Simulation summary

With SCAN, we obtain for Zn2MoO4(TeO3) (P21) a lattice constant a of 5.151 Å, a lattice constant b of 8.375 Å, a lattice constant c of 7.244 Å and a cell angle β of 99.35 degrees.

With r²SCAN+rVV10, we obtain for trigonal CaZn2As2(0001)/cubic hafnium oxide (111) a work of separation of 0.543 J/m², a shortest distance across of 2.04 Å and an interface dipole of 0.832 eV.

With r2SCAN, we obtain for Hf3Mn4Si4 (Immm) a largest spin moment within a sphere of 2.79 μB and a best other order less best altermagnet of -69 meV per magnetic atom.

Calculations on triclinic C12H4F4I2O2 (P-1, #2) with HSE06+D3(BJ) yield a calculated band gap of 2.0 eV.

Calculations on Ag3InAl6 (P-3m1) with SevenNet-l3i5 (machine-learned potential) (remark: doubtful: it relaxed to a cell whose proportions differ from the given one's by over 8%) yield a volume of 18 Å³ per atom.

With r²SCAN+U, we obtain for monoclinic Be2MnF6 (C2/c, #15) an energy above hull of 18 meV/atom and a density of 2.91 g/cm³.

With r2SCAN, we obtain for tetragonal Fe8Ni(301) (I4/mmm, #139) a surface energy of 2.5 J/m².

Calculations on diffusion of interstitial Ru in zinc-blende boron nitride (1+ charge state, unpaired electrons: 1) with CCSD(T) embedded in RPA+ (remark: this method missed its lab check) yield a migration barrier (in all three dimensions) of 2.25 eV.

Calculations on orthorhombic Ba2OI2 (Ibam, #72) with r²SCAN+rVV10 yield a volume of 35 Å³ per atom.

Calculations on cubic potassium hexaboride (Pm-3m, #221) with r2SCAN yield a formation energy of -0.1 eV per atom.

With r²SCAN+rVV10 with HSE06 band edges, we obtain for Zr_Sc in monoclinic Sr3ScP3 (P2_1/c, #14) a transition level above valence band (+1/0) of 1.65 eV and a transition level below conduction band (+1/0) of 0.70 eV.

With r2SCAN, we obtain for orthorhombic Sr3Zn2Al9 (Immm, #71) a nearest neighbours (Zn–Al) of 2.62 Å, a nearest neighbours (Al–Al) of 2.70 Å, a nearest neighbours (Sr–Zn) of 3.27 Å and a nearest neighbours (Sr–Al) of 3.28 Å.

With HISS, we obtain for monoclinic BaCuCoF6 (C2, #5) a largest spin moment on one atom of 2.705 μB.

Calculations on tetragonal calcium magnesium tungstate (I4/m, #87) with r2SCAN yield a gap slope with pressure of 14.9 meV/GPa, a calculated gap slope with log volume of -2.21 eV, a calculated least direct gap slope with log volume of -2.27 eV and a hydrostatic bulk modulus of 148 GPa.

With PBEsol, we obtain for cubic BaSrNb2O6 (Fm-3m, #225) (at 7.5 GPa) a lowest optical phonon at the zone centre (negative if imaginary) of 54.90 cm⁻¹.

Calculations on triclinic KAgIBr6 (P1, #1) with r²SCAN+rVV10 yield an energy above hull of 45 meV/atom, a cohesive energy of 2.14 eV/atom, a density of 4.31 g/cm³ and a formation energy with spin-orbit coupling of -0.536 eV/atom.

With r²SCAN+U+rVV10 and HSE06, we obtain for monoclinic CoMn2O6 (C2/m, #12) an electronic permittivity of 7.01, an ionic permittivity of 6.28, a refractive index of 2.65, a birefringence of 1.253, a reflectance below the gap of 0.204 and an electronic polarisability of 14.7 Å³ per formula unit.

With r²SCAN+U, we obtain for orthorhombic BaDy2MnO5 (Pnma, #62) (absolute temperature 600 K) a median free path (heat carriers) of 19 nm, a median speed (heat carriers) of 2.6 km/s and a median lifetime (heat carriers) of 5.7 ps.

With r²SCAN+SOC, we obtain for monoclinic Rb2PbCl4F2 (C2/m, #12) a valence spin splitting of 0.00 meV, a valence spin splitting coefficient α of 0.00 eV Å, a conduction spin splitting of 0.00 meV and a conduction spin splitting coefficient α of 0.00 eV Å.

With r²SCAN with HSE06 band edges, we obtain for Cl_O in rhombohedral Lu3ScO6 (R-3, #148) (Wyckoff position 18f (0.03, 0.21, 0.4), at the chemical potential limit most favorable to the defect) a formation energy with Fermi level at valence band top (charge +1) of -2.89 eV, a formation energy with Fermi level at valence band top (charge 0) of 2.08 eV and a formation energy with Fermi level at valence band top (charge -1) of 7.77 eV.

Calculations on rhombohedral Y2MgPtO6 (R3, #146) with r2SCAN yield an elastic constant (C11) of 275 GPa, an elastic constant (C12) of 144 GPa, an elastic constant (C13) of 94.6 GPa, an elastic constant (C33) of 113 GPa, an elastic constant (C44) of 75.9 GPa and an elastic constant (C14) of -14.3 GPa.

With r2SCAN, we obtain for Al5Ge (Cmmm) a plasma frequency of 10.60 eV, a rms Fermi velocity of 13.7 ×10⁵ m/s, a resistivity times mean free path of 6.33 ×10⁻¹⁶ Ω m², a lowest plasma frequency of 10.22 eV, a highest plasma frequency of 10.89 eV and a resistivity times mean free path along best axis of 6.01 ×10⁻¹⁶ Ω m².

With r2SCAN, we obtain for Mg2Pt9Ge (P4/mmm) a resistivity times mean free path along worst axis of 15.0 ×10⁻¹⁶ Ω m².

Calculations on monoclinic TlAgMoO4 (P2_1/m, #11) with r2SCAN yield a calculated least direct gap of 2.83 eV and a calculated band gap with spin-orbit coupling of 2.72 eV.